First-principles data

r2SCAN+rVV10 run on Rh₂AgF₁₂ in P-1 finished: main component Vzz of the EFG tensor at Ag = -11.9 ×10²¹ V/m², asymmetry parameter of the electric field gradient at Ag = 0.24, main component Vzz of the EFG tensor at Rh = 15.6 ×10²¹ V/m², asymmetry parameter of the electric field gradient at Rh = 0.13
r2SCAN run on Ir₂HfMg in Fm-3m finished: net magnetization = 0.00 μB per atom
r2SCAN+rVV10 run on GaIn₃Sb₄(210) slab in P-43m, terminated by half a plane of InGa over Sb, from the bulk band edges finished: surface EA = 4.42 eV
r2SCAN+rVV10 run on C₁₀H₁₀N₄O₂ in C2/c finished: energy above hull (E_hull) = 230 meV/atom, E_coh = 4.98 eV atom⁻¹, density ρ = 1.58 g/cm3
MS-PBEl run on Ni₂YbP₂(100) slab in I4/mmm, 11.5 Å film finished: electron work function = 3.89 eV
r2SCAN run on CaN₂H₂₀B₄ in Aea2 finished: band gap Eg neglecting spin-orbit coupling (r2SCAN) = 6.14 eV
r2SCAN+rVV10 run on LaBaTlBr₆ in P-31c finished: energy above hull (E_hull) = 116 meV/atom, E_coh = 3.95 eV atom⁻¹, density ρ = 4.37 g/cm3, formation energy with SOC = -1.961 eV atom⁻¹
r2SCAN run on Ir₄Sr₂Ge₃Sb in P-4m2 finished: plasma frequency ωp = 3.54 eV, Fermi velocity vF (rms) = 4.59 ×10⁵ m/s, ρλ = 19.3 ×10⁻¹⁶ Ω m², minimum plasma energy ħω_p = 1.98 eV, maximum plasma frequency = 4.10 eV, product of resistivity and electron mean free path along the most favourable axis = 14.6 ×10⁻¹⁶ Ω m²
r2SCAN run on Ca2Mg5Si8O22F2 in C2/m, (100) surface, ending in 2 O over 5 O, 4 Si and 4 O, from the bulk band edges finished: surface EA = 3.50 eV
r2SCAN run on Cu₂YLaO₂Te₂ in P4mm finished: cell volume per atom = 19.6 A^3/atom
isotropic Eliashberg theory in PBEsol run on Tl₃Th in Pm-3m finished: superconducting transition temperature from isotropic Eliashberg theory = 0.2 K; vs experiment: superconducting temperature = 0.87 K
vdW-DF2 run on ZrSn3SSe7 in P3m1 (remark: doubtful) finished: electron effective mass m* = 0.61 m₀
r2SCAN run on Li2Au4AlSn in R-3m finished: CIELAB lightness L* = 87, CIE 1976 a* coordinate = 1, CIELAB b* (+ yellow, − blue) = -3, C*ab = 3
r2SCAN+rVV10 run on CdMgTe₂ in Pmc2₁ finished: pressure coefficient of the highest-frequency mode = 9.1 cm-1/GPa, −∂ln ν/∂ln V for the topmost phonon mode = 1.42, minimum mode Grüneisen parameter for frequencies at or above 50 cm-1 = -1.3, bulk modulus (K) = 40 GPa
r2SCAN run on NiMn₃P₂ in Pmc2₁ finished: cell volume per atom = 12.7 A^3/atom
r2SCAN run on Ru₆WNbSi₄ in I4/mmm, at 2 GPa finished: cell volume per atom = 13.2 A^3/atom